We ran r2SCAN+rVV10 on Te2I in Pmmm and found that its calculated band gap E_g is 0.0 eV. When Te2I (phase not stated) is measured, the band gap is 0.69 eV (single crystal, thermal gap from conductivity, electrical conductivity vs temperature).
We ran G₀W₀@r2SCAN on Ti2O3S in C2 (start: r²SCAN) and found that its smallest vertical quasi-particle gap at the G₀W₀ level with an r²SCAN reference is 1.84 eV and its minimum direct gap minus fundamental gap from G0W0 on top of r2SCAN is 0.28 eV.
When ZrMo3Tc4 in Im-3m is calculated with PBEsol, the logarithmic average phonon frequency ω_log is 18.0 meV, the clean-limit London penetration depth is 40 nm, the intrinsic coherence length ξ_0 is 36 nm, the spread of SC gap Δ(k) over the FS is 47 % and the λ⟨ω²⟩ is 341 meV².
We ran PBEsol, quasi-harmonic to first order on MgB2C2 in Pnnm and found that its direction-averaged linear CTE at room temperature from PBEsol is 7.4 ppm/K, its thermodynamic Gruneisen parameter γ_th from PBEsol at room temperature is 1.10, its (∂P/∂T)_V at room temperature from PBEsol is 2.52 MPa/K, its PBEsol linear CTE along a at room temperature is 20.0 ppm/K, its axial thermal expansivity in the b direction at room temperature from DFT-PBEsol is 1.3 ppm/K and its PBEsol thermal expansion coefficient of lattice parameter c at room temperature is 1.0 ppm/K.
When V2Te4O13 in P21/c is calculated with r2SCAN, of the electrons alone, at long wavelengths, the optical refractive index is 2.163 and the refractive index anisotropy (Δn) is 0.142.
We ran HSE06 on lanthanum metaborate in C2 and found that its calculated min. direct gap is 6.66 eV.
When Si:Al (N_Al = 10^20 cm⁻³, T_growth = 1200 °C) is calculated with VASP (PBEsol with hybrid band edges) (remark: in holes, at the solubility limit), the log₁₀(doping limit/cm⁻³) is 19.59.
We ran PBE on TaVN in P4/nmm and found that its DOS near E_F (about ±0.2 eV) is 0.426 states/eV per atom.
When Ag2CdGa2S5 in P21 is calculated with r2SCAN, the crystallographic density D_x is 4.66 g/cm3, the signed distance to the hull of all other phases (positive above) is 11 meV per atom and the E_coh per atom is 3.38 eV/atom.
We ran r2SCAN on RbTeF5 in Ima2 and found that its formation energy from the elements is -2.6 eV/atom.
We ran HSE06 on CsRbO2 in C2221 and found that its calculated min. direct gap is 3.41 eV.
We ran r2SCAN on the (001) surface of HfPdSi in Pnma (15.0 Å film) and found that its mean NN distance is 2.557 Å, its slab thickness d between the centres of the outermost atoms is 13.68 Å and its shortest interatomic contact is 2.447 Å.
When Li2OsZn3 in P-3m1 is calculated with r2SCAN, the crystallographic density D_x is 8.16 g/cm3, the E_coh per atom is 2.70 eV/atom and the density of states at the Fermi energy is 0.27 per eV per atom.
We ran PBE on Au4BiPb in F-43m and found that its DOS near E_F (about ±0.4 eV) is 0.326 states/eV per atom.
We ran r2SCAN+rVV10 on niobium oxytrichloride in P-421m and found that its formation energy from the elements is -2.0 eV/atom. As measured, NbOCl3 (P42/mnm) has a formation enthalpy of -1.845 eV/atom.
When GeO2 doped to 10^15.5 cm⁻³ with aluminum and grown at 700 °C in 10^−4 bar of hydrogen with the anion chemical potential a fraction 1 of the way from the anion-poor to the anion-rich limit is calculated with VASP (PBEsol) (remark: hydrogen from H2 or its compound with the anion, whichever gives it the lower chemical potential; an upper limit), the log10 of the compensating charge density in e/cm³ is 12.
We ran r2SCAN+rVV10 on TbBiTe3 in R-3m (remark: without LO-TO splitting) and found that its top zone-centre optical mode is 159 cm-1.
When Th3SiC in Cmcm is calculated with r2SCAN, the formation energy from the elements is -0.5 eV/atom.
When ScMgGe in P-62m is calculated with r2SCAN, the bulk modulus is 76 GPa.
When AlB2-type titanium diboride in P6/mmm ((0001)-plane biaxial strain: -1%) is calculated with r2SCAN, the ρ_0λ along c is 25.29 10⁻¹⁶ Ω m², the E_strain is 3.752 meV per atom and the half-trace of the in-plane stress tensor (compression negative) is -7.282 GPa.
We ran r2SCAN on Ce3Fe2O9 in P4/mmm and found that its largest site-resolved magnetic moment is 3.47 Bohr magnetons, its net magnetization is 0.00 T and its E(lowest non-FM order) − E(FM) is -409 meV per magnetic atom.
When NaNdTi2O6 in P-1 is calculated with r2SCAN, the formation energy from the elements is -3.3 eV/atom.
When ThHfN2 in Pnma is calculated with r2SCAN, the crystallographic density D_x is 12.52 g/cm3, the E_coh per atom is 7.27 eV/atom and the density of states at the Fermi energy is 0.33 per eV per atom.
When LiYZnBi2 in P63/mmc is calculated with r2SCAN, the calculated band gap E_g is 0.0 eV.
We ran MACE-MPA-0+D3(BJ) (machine-learned potential) on a free-standing 2D crystal of monoclinic gallium telluride (layer count 2) and found that its cleavage energy E_cl is 0.3 J m⁻².
When LiRuF4 in I41md is calculated with HSE06, the calculated min. direct gap is 2.67 eV.
We ran our DFT code (PBEsol) on Si: silicon with 1 As, 2 N and 1 H added, in charge state +1, structure a3607f and found that its energy relative to the starting structure is -0.24 eV.
We ran r2SCAN, harmonic on BaCu2As2 in I4/mmm and found that its min ω_opt(Γ) (r2SCAN, < 0 if imaginary) is 26 cm-1, its highest zone-centre mode frequency from r²SCAN, neglecting LO–TO splitting is 195 cm-1, its lowest r2SCAN vibrational frequency among modes that double the unit cell (negative for an imaginary mode) is 30 cm-1, its frequency of the most unstable phonon mode from r2SCAN (negative, or 0 if all modes are stable) is 0 cm-1, its maximum phonon frequency (r2SCAN) is 197 cm-1 and its first moment of the normalized r2SCAN phonon density of states is 122 cm-1.
When NdCrS3 in Pnma is calculated with r2SCAN (remark: 4f moments left out), the largest site-resolved magnetic moment is 2.71 Bohr magnetons, the net magnetization is 0.00 T and the E(lowest non-FM order) − E(FM) is -17 meV per magnetic atom.
When half-Heusler TiNiGe (external pressure of 3 GPa) is calculated with LDA, the hole effective mass m_h* harmonically averaged over directions is 0.885 m_0.
We ran r2SCAN on Cu2O in Pn-3m (at 20 GPa) and found that its calculated lowest direct band-gap energy E_dir is 1.049 eV. Experimentally, Cu2O (Pn-3m) at ambient pressure has a band gap of 2.0 eV (bulk).
When zinc-blende boron phosphide in F-43m is calculated with GW (G₀W₀@PBE), the calculated band gap E_g is 1.9 eV. Experimentally, BP (F-43m) has a band gap of 2.0 eV (zinc blende).